DFT results

Within HSE06+D3, SmSbS3 in Pnma (remark: 4f moments left out) is found to have a net moment per formula unit of 0.00 μB.
β-MoB2 in R-3m was studied in r²SCAN, where its total magnetic moment per formula unit equals 0.00 μB.
Within r²SCAN, LiMgVO4 in I-4 is found to have a magnetic moment of 0.00 μB/formula unit.
PbCs2Cl2F4 in I4/mmm was studied in r2SCAN+rVV10, where its total magnetic moment equals 0.00 μB per formula unit.